When In1 O6 Pd1 Ta1 (space group P4₂nm) (at 600 K) is calculated with r²SCAN, the frequency ω at which the normalized cumulative κL reaches 50% is 68 cm-1 and the frequency ω at which the normalized cumulative κL reaches 90% is 175 cm-1.